Computed values

Nb2Pd3Se8 (Pbam); a fit to the RPA's screening (on r2SCAN's bands); range-separation parameter 1.26 Å⁻¹
SiS2 (P42/nmc, #137); a fit to the RPA's screening (on r2SCAN's bands); range-separation parameter 1.29 Å⁻¹